First-principles data

Cs3BaMg2F9 (P-3m1, #164) | DFT (r2SCAN) | magnitude of the Mg quadrupole coupling constant: 0.863 MHz | highest-frequency Mg NQR line: 0.259 MHz
NaVO(PO4) (P21/c, #14) | r²SCAN+U | shear elastic modulus: 60.4 GPa | modulus of elasticity in tension: 151 GPa | Poisson ratio: 0.25 | theoretical density: 3.49 g cm⁻³ | B: 94.8 GPa | A^U: 0.60